Simulation summary

* Ba3V2O7 [I4/mmm]: r2SCAN (remark: the magnetic order is undecided) highest magnetic moment on any atom 0.83 Bohr magnetons, saturation magnetisation μ_0M_s 0.14 T, absolute spin polarisation at the Fermi level 100 %, energy by which FM order is favored over the best competing order 0.0 meV per magnetic atom